DFT results

Within rev-vdW-DF2, trigonal H₂NiO₂ in P3m1 (remark: not the ground state) is found to have a magnetic moment of 2.0 μB per formula unit. orthorhombic B₅CoMn₃Ni in Cmcm was studied in r²SCAN, where its magnetic moment equals 0.00 μB per formula unit. Within r²SCAN, tetragonal Co₂CrRu in P4/mmm is found to have a magnetic moment of 1.58 μB per formula unit. Within r2SCAN+U, cubic FeMgO₆Sr₂ in Fm3̄m is found to have a total magnetic moment of 4.0 μB/formula unit. tetragonal Cd₂HgPd in I4/mmm was studied in GGA-PBE, where its magnetic moment equals 0.00 μB per formula unit. orthorhombic C₄Hf₃W in Cmmm was studied in r²SCAN, where its net moment m per formula unit equals 0.00 Bohr magnetons. Hf3Co4Si4 in Immm was studied in r²SCAN, where its magnetic moment per formula unit equals 1.91 μB. orthorhombic InO₃Sc in Ibca was studied in r²SCAN, where its total spin moment per formula unit equals 0.00 μB. Within r²SCAN, rhombohedral Cl₂KRb in R3̄m is found to have a total spin moment of 0.00 μB per formula unit. alpha-GeTe in R3m was studied in r2SCAN+rVV10, where its total spin moment per formula unit equals 0.00 μB. Within r²SCAN, monoclinic GeNb₇ in C2/m is found to have a total spin moment per formula unit of 0.00 μB. Within r2SCAN+rVV10, trirutile MgO₆Sb₂ is found to have a total magnetic moment of 0.00 μB/formula unit.